Calculated properties

* Al3 As2 Cu1 Se2 [P4̄m2, No. 115]: r²SCAN lattice thermal conductivity in its best direction at 300 K by the Boltzmann equation in r2SCAN 12.56 W/(m K)